formula & symmetry & method & result \\
\hline
ilmenite MgSnO3 & - & DFT (r2SCAN) & volume of the conventional unit cell (hexagonal axes) 338.4 Å³; number of atoms in the cell 30; volume per atom 11.28 Å³ \\
AgBiOSe & P4/nmm & DFT (LDA) & volume of the conventional unit cell (Z = 2) 144.2 Å³; volume per atom 18.02 Å³ \\
Hf4TaFe5 & P4/mmm & DFT (r2SCAN) & volume of the conventional unit cell 152.1 Å³; number of formula units Z 1 \\
Mn2ZrF8·6H2O & C2/c & r²SCAN+U+rVV10 & volume of the conventional unit cell 1046 Å³; number of atoms in the cell 116 \\
Ta5Ni4As4 & I4/m & DFT (r2SCAN) & volume of the conventional unit cell (26 atoms) 372.8 Å³; volume per atom 14.34 Å³ \\
Pd3Al4Ge & R3m & DFT (r2SCAN) & volume of the conventional unit cell (hexagonal axes, 24 atoms) 393.6 Å³ \\
Al4NP2Sb & P3m1 & hybrid DFT (HSE06) & volume of the conventional unit cell 157.0 Å³; number of atoms in the cell 8 \\
CaGa2B2O7 & Cmcm & DFT (r2SCAN) & volume of the conventional unit cell 528.0 Å³; number of formula units Z 4 \\
B3ON2F & Pnma & r²SCAN+rVV10 & volume of the conventional unit cell 263.8 Å³; number of formula units Z 4; volume per atom 9.420 Å³ \\
MoCo3Si4 & R3 & DFT (r2SCAN) & volume of the conventional unit cell (hexagonal axes) 282.2 Å³; number of atoms in the cell 24 \\
Ba5In2Al2IrO13Cl & P6_3/mmc & DFT (r2SCAN) & volume of the conventional unit cell (48 atoms) 754.1 Å³ \\
fcc La & Fm-3m & RPBE & volume of the conventional unit cell 155.9 Å³; number of atoms in the cell 4; volume per atom 38.98 Å³ \\